DFT results

Compound & Symmetry & Case & Functional & Remark & Highest zone-center phonon [cm⁻¹] \\
\hline
Au2Cu2SnSb & I4mm & +2% biaxial strain in the (001) plane & r2SCAN & without LO-TO splitting & 177 \\